First-principles data

HfNbRh₆ (P-6m2) was studied in DFT (r2SCAN), where its perceptual lightness L* equals 82, its CIELAB a* equals -1, its b* equals -4 and its CIELAB chroma C* equals 4.

Within DFT (r2SCAN), GaScSi (Cmcm) is found to have a perceptual lightness L* of 80, a CIELAB a* of -3, a b* of 3 and a CIELAB chroma C* of 4.